Calculated properties

Al2Bi8InPbSr4 (space group Pmm2); MACE-MPA-0 (machine-learned potential); volume of the conventional unit cell (16 atoms): 501.5 Å³
KB3O5 (space group P21/c); r2SCANh; volume of the conventional unit cell (108 atoms): 1296 Å³
Br6NaRb2Rh (space group P-3m1); r2SCAN meta-GGA; cell volume (Z = 1): 333.1 Å³
Ti2VRh (space group P4/mmm); r2SCAN meta-GGA; unit cell volume: 59.96 Å³; number of formula units Z: 1
Br3Cu2Rb (space group Cmcm); r2SCAN+rVV10; conventional cell volume: 650.4 Å³; number of atoms in the cell: 24
L12 triiron aluminide; DFT-LDA; conventional cell volume: 44.54 Å³; number of formula units Z: 1
full-Heusler MgPd2Sb; r2SCAN meta-GGA; unit-cell volume: 273.4 Å³; number of formula units Z: 4
As2SSn (space group Pmn21); r2SCAN+rVV10; unit cell volume: 192.2 Å³; number of formula units Z: 2
Ba2TiFeO6 (space group Fm-3m); BEEF-vdW; volume of the unit cell: 518.7 Å³; number of atoms in the cell: 40
cubic BAs (space group F-43m); GFN1-xTB (tight binding); unit cell volume: 104.5 Å³; number of atoms in the cell: 8; volume per atom: 13.06 Å³
Sc7Hg4B12 (space group P-3m1); r2SCAN meta-GGA; unit-cell volume: 291.9 Å³; number of atoms in the cell: 23
Al8Sc3Y (space group P3m1); r2SCAN meta-GGA; unit-cell volume: 222.6 Å³; number of atoms in the cell: 12; volume per atom: 18.55 Å³
Ba3LaPb2 (space group Immm); MACE-MPA-0 (machine-learned potential); volume of the unit cell: 526.3 Å³; number of formula units Z: 2; volume per atom: 43.86 Å³
W2MoCo20C6 (space group Fm-3m); DFT (PBE); unit cell volume: 1117 Å³; number of formula units Z: 4; volume per atom: 9.630 Å³
L12 Fe3Ni (space group Pm-3m); CHGNet 0.3.0 (machine-learned potential); unit cell volume (4 atoms): 45.97 Å³
CoIrScZr (space group F-43m); PET-OMat-S (machine-learned potential); unit cell volume (Z = 4): 269.4 Å³
Mg2GeSe4 (space group Pnma); BEEF-vdW; conventional cell volume (28 atoms): 701.4 Å³; volume per atom: 25.05 Å³
willemite-II Si3N4 (space group I-43d); DFT (PBE); conventional cell volume (28 atoms): 273.6 Å³; volume per atom: 9.770 Å³
Hg6S5Te (space group C2); Stillinger-Weber (force field); unit cell volume: 633.1 Å³; number of atoms in the cell: 24; volume per atom: 26.38 Å³
AlSc2 (space group P63/mmc); MS2; volume of the conventional unit cell: 127.2 Å³; number of formula units Z: 2
rhombohedral neodymium aluminate; r2SCAN meta-GGA; unit cell volume (hexagonal axes, 30 atoms): 317.7 Å³; volume per atom: 10.59 Å³
B2Ru5VZr2 (space group P4/mbm); r2SCAN meta-GGA; conventional cell volume: 265.4 Å³; number of atoms in the cell: 20; volume per atom: 13.27 Å³
MoN4SrZn2 (space group P41212); r2SCAN meta-GGA; cell volume (Z = 4): 444.2 Å³
As3Lu3P2SbSc3 (space group Cm); HSE06 hybrid DFT; conventional cell volume: 528.4 Å³; number of atoms in the cell: 24
Al2O5Ti3 (space group P-1); r2SCAN+U; volume of the conventional unit cell (60 atoms): 646.8 Å³
Ge3Si (space group R3m); DFT-LDA; volume of the conventional unit cell (hexagonal axes): 259.2 Å³; number of atoms in the cell: 12
BiLuO3 (space group Cmc21); r2SCANh; unit cell volume (20 atoms): 293.4 Å³
Ga2NP (space group P4/mmm); DFT (PBEsol); volume of the conventional unit cell: 53.02 Å³; number of atoms in the cell: 4; volume per atom: 13.26 Å³
hafnium titanate (space group P4/nbm); PET-OMAD-S (machine-learned potential); unit cell volume (12 atoms): 122.9 Å³
CuInY2 (space group Fm-3m); HISS; unit cell volume (Z = 4): 390.5 Å³
CScTeY (space group P-3m1); r2SCAN meta-GGA; unit-cell volume: 162.7 Å³; number of atoms in the cell: 8
YTiAl4 (space group F-43m); MACE-MPA-0 (machine-learned potential); volume of the conventional unit cell: 433.3 Å³; number of formula units Z: 4; volume per atom: 18.06 Å³